Calculated properties

Within r2SCAN+U, the (001) face of MgAlCrO4 (space group Imma) (terminated by half a plane of Al2O4, with Mg beneath) is found to have a sphere-integrated magnetisation of the outermost chromium atoms of 2.40 μB.
Within r2SCAN+U, the (10-10) face of SrMgCoF6 (space group P-31c) (terminated by Co (out of MgCo), with half a plane of F, half a plane of F, Mg (out of MgCo) and Sr2F4 beneath) is found to have a sphere-integrated magnetisation of the outermost cobalt atoms of 2.50 μB.
The (11-20) face of hexagonal elpasolite Cs2NaCrF6 (terminated by 2 F, with Cs2NaCrF2 beneath) was studied in r2SCAN+U, where its sphere-integrated magnetisation of the outermost chromium atoms equals 2.38 μB.
The (10-1) face of Sr2HoRuO6 (space group P21/c) (O-terminated, with O and O beneath) was studied in r²SCAN (remark: 4f moments left out), where its sphere-integrated magnetisation of the outermost ruthenium atoms equals 1.37 μB.
The (011) face of jimboite (Mn3(BO3)2) (O-terminated, with MnO beneath) was studied in r2SCAN+U, where its sphere-integrated magnetisation of the outermost manganese atoms equals 4.04 μB.
Within r²SCAN, the (011) face of MoFe2B4 (space group Immm) (terminated by half a plane of Mo, with Fe beneath) is found to have a sphere-integrated magnetisation of the outermost iron atoms of 2.61 μB.
The (10-11) face of Ba4Mn3ScO12 (space group R-3m) (terminated by half a plane of Sc, with Ba beneath) was studied in r²SCAN, where its sphere-integrated magnetisation of the outermost manganese atoms equals 1.67 μB.
Within r2SCAN+U, the (110) face of Mg2V3O8 (space group C2/m) (O-terminated, with O and MgV beneath) is found to have a sphere-integrated magnetisation of the outermost vanadium atoms of 0.65 μB.